DFT results

When PdTeI (P4$_{2}$/mmc, no. 131) is calculated with G₀W₀@r2SCAN, the electron IMFP at 5 eV (G0W0) is 1.6 nm, the hot-hole lifetime at 2 eV (G0W0) is 6.7 fs and the G0W0 hole inelastic mean free path at 2 eV is 1.3 nm.